DFT results

compound & symmetry & functional & enthalpy of formation [eV per atom] \\
\hline
EuGa$_{2}$Se$_{4}$ (europium gallium selenide) & Fddd & B3LYP & -1.21 \\